Calculated properties

crystal  space group  case  functional  remark  result
Ba3NiC4  C2/m  -  r²SCAN  -  worst-axis ρ$_{0λ}$ 44.4 ×10⁻¹⁶ Ω m²
orthorhombic AgGd$_2$RbS$_4$  Cmcm  -  r2SCAN+rVV10  -  m$_e$* 0.98 m_0
cubic In$_4$Au$_4$Ag$_5$Ni$_3$  P-43m  -  r²SCAN  doubtful  extinction coefficient at 193 nm 1.549
zincblende GaAs  -  V$_\text{Ga}$–Te$_\text{As}$ complex  HSE06  v_Ga can rearrange into a lower defect  pairing energy for Te$_\text{As}$[1+] + V$_\text{Ga}$[1−] → (Te$_\text{As}$-V$_\text{Ga}$)[0] (positive = bound) 0.98 eV; pairing energy for Te$_\text{As}$[1+] + V$_\text{Ga}$[2−] → (Te$_\text{As}$-V$_\text{Ga}$)[1−] (positive = bound) 1.20 eV; pairing energy for Te$_\text{As}$[1+] + V$_\text{Ga}$[3−] → (Te$_\text{As}$-V$_\text{Ga}$)[2−] (positive = bound) 1.43 eV
monoclinic CoYF$_5$  C2/c  -  r²SCAN  -  atomic volume 14.5 Å³ per atom
monoclinic BaH$_4$O$_2$I$_2$  C2/c  Te$_\text{I}$, 1 in every 8 substituted  PBEsol  -  total magnetic moment per cell 1 μB; largest on-site spin moment 0.346 μB
LaMg2MnH8  P-3m1  -  r²SCAN  -  5d-projected electron count per La site in the occupied bands 1.9; mean energy of the filled lanthanum 5d states measured from the valence band edge -3.87 eV; 4f-projected electron count per La site in the occupied bands 0.2; mean energy of the filled lanthanum 4f states measured from the valence band edge -2.29 eV; 3d-projected electron count per Mn site in the occupied bands 6.4; mean energy of the filled manganese 3d states measured from the valence band edge -1.04 eV
rhombohedral AlInPAs  R3m  ε$_{biax}$ = +0.5% in the (0001) plane  PET-MAD-S 1.6 (machine-learned potential)  -  total energy per atom referenced to zero strain 0.558 meV per atom; mean biaxial stress (tension positive) 0.715 GPa
orthorhombic CdPb$_2$S$_3$  Immm  -  PBEsol  -  calculated maximum gap around the Fermi energy 0.408 eV; calculated energy of the lowest unoccupied state relative to the highest occupied state 0.408 eV
tetragonal ordered Hf$_{0.2}$Ti$_{0.8}$C (110)  I4/mmm  8.7-Å-thick slab  PET-MAD-S 1.6 (machine-learned potential)  -  E$_{surf}$ 1.91 J/m²
rhombohedral ScAsO$_3$  R3m  temperature: 300 K  r²SCAN  -  cubic anharmonic force as a percentage of the harmonic force at classical thermal displacements 14; percentage contribution of four-phonon processes to the scattering of heat-carrying phonons 8; percent of lattice heat conduction due to interband phonon tunneling 1
cubic GaNiTa  F-43m  -  r²SCAN  -  highest infrared-active longitudinal optical mode frequency 305 cm-1